First-principles data

Crystal, Space group, Method, Electronic permittivity, Refractive index, Birefringence, Reflectance below the gap, Electronic polarisability [Å³ per formula unit]
strontium iridium oxide Sr4IrO6, R-3c, HSE06, 4.18, 2.05, 0.041, 0.118, 20.0